Computed values

Q: What does PBEsol give for rhombohedral BaTiP₂ in R3̄m, #166 (using the BaHfP₂ cell parameters)?
A: The elastic Debye temperature is 325.5 K.

Task: estimate the PET-OMat-S (machine-learned potential) result for monoclinic CuAgAl₂Br₈ in C2, #5.
Answer: elastic Debye temperature 103.9 K

Task: estimate the SevenNet-l3i5 (machine-learned potential) result for monoclinic Sr₄AgAuO₄F₂ in C2/m, #12.
Answer: elastic Debye temperature 212.5 K

Task: estimate the r2SCAN result for orthorhombic Nb₆Cr₅Ni in Immm, #71.
Answer: elastic Debye temperature 381.6 K

Q: What does PBEsol give for monoclinic Mg₂Zn₃SSe₄ in Cm, #8?
A: The elastic Debye temperature is 267.9 K.

Q: What does PBEsol give for ScSnN2 in P4/mmm?
A: The elastic Debye temperature is 522.4 K.

Q: What does PBEsol give for rhombohedral Li₂CaMgBr₆ in R3, #146?
A: The elastic Debye temperature is 214.3 K.

Q: What does PET-OMat-S (machine-learned potential) give for orthorhombic Ba₄AsCl₅ in Immm, #71?
A: The elastic Debye temperature is 182.4 K.

Task: estimate the AM05 result for tetragonal YGaN₂ in P4̄m2, #115.
Answer: elastic Debye temperature 338.7 K

Q: What does LDA+U give for rhombohedral MgLa₂SiO₆ in R3̄, #148?
A: The elastic Debye temperature is 414.6 K.

Q: What does HSE06 give for tetragonal CsAgH₃ in I4/mmm, #139?
A: The elastic Debye temperature is 158.9 K.

Task: estimate the MACE-MPA-0 (machine-learned potential) result for orthorhombic Al₂NP in Pmm2, #25.
Answer: elastic Debye temperature 601.8 K

Task: estimate the HSE06 result for monoclinic Ba₂MgIn₃ in Cm, #8.
Answer: elastic Debye temperature 206.9 K

Task: estimate the PBEsol result for rhombohedral Sb₆MoO₁₂ in R3̄, #148.
Answer: elastic Debye temperature 234.0 K

Q: What does PBEsol give for LaY2In in P4/mmm?
A: The elastic Debye temperature is 227.8 K.

Q: What does PET-OMAD-S (machine-learned potential) give for hexagonal MgBe₃O₄ in P6₃mc, #186?
A: The elastic Debye temperature is 907.4 K.